r2SCAN+rVV10 predicts that trirutile MgSb2O6(001)/cubic BaSnO3(100), coincidence cell 2 has a work per unit area to separate the interface into two free surfaces of 1.88 J m-2, a shortest interatomic distance across the interface of 1.93 Å and a potential step due to the interface dipole of 1.11 eV.
r2SCAN+SOC predicts that holes in CsSi(P2O7)F (P21) (remark: The holes are so heavy that they may hop rather than move in bands, which the calculation assumes) has a (S²σ/τ)_max at T = 300 K of 8.9 ×10¹⁰ W/(m K² s), a (S²σ/τ)_max at T = 600 K of 12 ×10¹⁰ W/(m K² s) and a (S²σ/τ)_max at T = 900 K of 12 ×10¹⁰ W/(m K² s).
r2SCAN+U and HSE06 predicts that BaVOF4 (Fdd2, no. 43) has a high-frequency relative permittivity of 2.55, a lattice contribution to the static dielectric constant of 10.6, a refractive index n of 1.60, a birefringence Δn of 0.023, a sub-bandgap reflectance of 0.053 and a clamped-ion polarisability of 8.16 Å³ per formula unit.
DFT-r2SCAN predicts that SrNbAsO6 (P312, no. 149) has a bulk modulus of 110 GPa.
HSE06+SOC predicts that n-type conduction in Sc2O2S (P-3m1, no. 164) has a 300 K Seebeck coefficient when doped to 1e+18 carriers per cubic centimeter of -518 uV/K, a 300 K Seebeck coefficient when doped to 1e+19 carriers per cubic centimeter of -322 uV/K, a 300 K Seebeck coefficient when doped to 1e+20 carriers per cubic centimeter of -142 uV/K and a 300 K Seebeck coefficient when doped to 1e+21 carriers per cubic centimeter of -38 uV/K.
HSE06+SOC predicts that hole carriers in Pb4Zr3TiO12 (Cm, no. 8) has a (S²σ/τ)_max at T = 300 K of 12 ×10¹⁰ W/(m K² s), a (S²σ/τ)_max at T = 600 K of 37 ×10¹⁰ W/(m K² s) and a (S²σ/τ)_max at T = 900 K of 57 ×10¹⁰ W/(m K² s).
DFT-r2SCAN predicts that Sc3MnB7 (Cmcm) has an elastic constant C44 of 215 GPa, an elastic constant C55 of 210 GPa and an elastic constant C66 of 201 GPa.
DFT-r2SCAN predicts that V_Y–Hf_Y in cubic Y2O3 (remark: the host may rearrange around Hf_Y–v_Y(+2); the host may rearrange around Hf_Y–v_Y(+1)) has a (+2/+1) level relative to the valence band maximum of 0.02 eV.
DFT-r2SCAN predicts that YRu2Ge2B (P4/mmm, no. 123) has an absorption cross section per unit volume of a small sphere in water from 400 to 700 nm of 15 μm²/μm³ and an absorption cross section per unit volume of a small sphere in water from 700 to 1350 nm of 7.1 μm²/μm³.
DFT-r2SCAN gives S interstitial migration in zircon-type HfSiO4 (+2 charge state) a migration energy along [0 0 1] of 1.59 eV and an upper bound on the 3D migration barrier of 2.04 eV.
DFT-r2SCAN gives ZnTeO4 (P2/c) a ρ of 6.38 g cm⁻³ and a cohesive energy Ec of 3.77 eV/atom.
DFT-r2SCAN predicts that Zr12PtIn3 (P4/mmm) has an interband imaginary permittivity ε″ at 0.5 eV of 84, an interband imaginary permittivity ε″ at 0.75 eV of 71, an interband imaginary permittivity ε″ at 1 eV of 54, an interband imaginary permittivity ε″ at 1.25 eV of 40, an interband imaginary permittivity ε″ at 1.5 eV of 30 and an interband imaginary permittivity ε″ at 2 eV of 19.